Calculations on ScInAlN3 (space group P3m1, no. 156) with LAK yield a unit cell volume of 65.85 Å³ and a number of atoms in the cell of 6. Calculations on WSeTe (space group P-6m2) with PBE+D3(BJ) yield a cell volume (Z = 4) of 262.2 Å³. Calculations on Ag2MgScF7 (space group Imm2, no. 44) with r2SCAN yield a volume of the unit cell of 604.1 Å³ and a number of atoms in the cell of 44. Calculations on Li6SnGe2O9 (space group Cmc2_1, no. 36) with r2SCAN yield a unit cell volume of 794.2 Å³, a number of atoms in the cell of 72 and a volume per atom of 11.03 Å³. Calculations on HfZn15Sn16Sb16P16 (space group P1, no. 1) with r²SCAN+rVV10 yield a cell volume (Z = 1) of 1703 Å³. With PBEsol, we obtain for Ni2W3 (space group Immm, no. 71) a volume of the conventional unit cell of 136.7 Å³ and a number of atoms in the cell of 10. With HSE06, we obtain for SrB6O4N4 (space group C2/c, no. 15) a conventional cell volume of 647.4 Å³ and a number of formula units Z of 4. Calculations on Sc4AgNi2Zn (space group R-3m) with HSE06 yield a unit cell volume (hexagonal axes) of 423.1 Å³ and a number of formula units Z of 3.